Simulation summary

Within r²SCAN, tetragonal V2TaHfGe2 (space group No. 99) is found to have a mean Bader charge (Hf) of 1.43 e, a mean Bader charge (Ta) of 0.74 e, a mean Bader charge (V) of 0.57 e and a mean Bader charge (Ge) of -1.66 e.

cubic Np3LiK4O12 (space group No. 229) was studied in r²SCAN, where its energy above hull equals 3 meV/atom, its cohesive energy equals 5.32 eV/atom, its density equals 5.77 g/cm³ and its formation energy with spin-orbit coupling equals -2.751 eV/atom.

Within r²SCAN+U, Ni3TeO6 (space group R-3) is found to have a field gradient Vzz (Ni) of -2.23 ×10²¹ V/m², a field gradient's asymmetry (Ni) of 0.92, a quadrupole coupling size (Ni) of 8.72 MHz and a highest NQR line (Ni) of 4.94 MHz.

Within r²SCAN+rVV10, monoclinic SnHgAg2Te2Se2 (space group No. 5) is found to have a vibrational free energy (50 K) of 17 meV/atom, a vibrational free energy (100 K) of 7 meV/atom, a vibrational free energy (200 K) of -27 meV/atom, a vibrational free energy (298 K) of -72 meV/atom, a vibrational free energy (600 K) of -254 meV/atom and a vibrational free energy (1000 K) of -557 meV/atom.

Within HSE, triclinic Fe22Ca2O33 (space group No. 1) is found to have a calculated band gap of 0.98 eV.

a tetragonal MgSiAs2 (001)/cubic CuBr (100) stack, fit 2 was studied in HSE (remark: not checked against measurements), where its valence offset (film less substrate) equals -0.58 eV and its conduction offset (film less substrate) equals -1.01 eV.

monoclinic Sc6AsS5 (space group No. 12) was studied in r²SCAN, where its interband ε2 (3 eV) equals 2.7 and its interband ε2 (5 eV) equals 5.4.

Within r²SCAN, ZrTi2Mo (space group P4/mmm) (remark: elastically unstable) is found to have an elastic constant (C11) of 208 GPa, an elastic constant (C12) of 82.8 GPa, an elastic constant (C13) of 99.1 GPa, an elastic constant (C33) of 141 GPa, an elastic constant (C44) of -24.2 GPa and an elastic constant (C66) of 34.1 GPa.

A (10-10) slab of hexagonal CuLuSi (space group No. 194) (terminated by 2 Lu, with CuSi beneath) was studied in r²SCAN, where its work function equals 2.78 eV.

Within rev-vdW-DF2, Mo-site Hf in trigonal molybdenum phosphide (space group No. 156) (1 in 18) is found to have a density of states within about 0.4 eV of the Fermi level of 0.428 states/eV per atom.

Within r²SCAN, LaNiAuSi2 (space group I-4m2) is found to have a field gradient's asymmetry (La) of 0.00, a field gradient Vzz (Ni) of 0.22 ×10²¹ V/m² and a field gradient's asymmetry (Ni) of 0.00.

Within r²SCAN, Fe3CoGa (space group Cm) is found to have a bulk modulus of 165 GPa.

Within r²SCAN, KBePO4 (space group Pna21) is found to have an isochoric specific heat at 298 K of 0.772 J/(g K).

Within mBEEF, trigonal Ga2BiScO6 (space group No. 147) (on the lattice of YScGa2O6) is found to have a mean electron effective mass of 1.05 electron masses.

Y2GaSe (space group Cmcm) was studied in r²SCAN (remark: metallic, and in good metals electrons carry most of the heat), where its bulk over shear modulus equals 1.53, its longitudinal sound speed equals 5.07 km/s, its transverse sound speed equals 3.00 km/s, its mean sound speed equals 3.32 km/s, its Debye temperature equals 343 K and its minimum lattice thermal conductivity equals 0.74 W/(m K).

orthorhombic MnCu3Se2S2 (space group No. 35) was studied in r²SCAN, where its rms displacement along one axis at 298 K (Cu) equals 0.126 Å, its rms displacement along one axis at 298 K (Mn) equals 0.096 Å, its rms displacement along one axis at 298 K (Se) equals 0.108 Å and its rms displacement along one axis at 298 K (S) equals 0.107 Å.